Calculated properties

With r²SCAN+rVV10, we obtain for Ac2SnO2 (I4/mmm) an absolute local spin moment on Sn including SOC of 0.38 Bohr magnetons.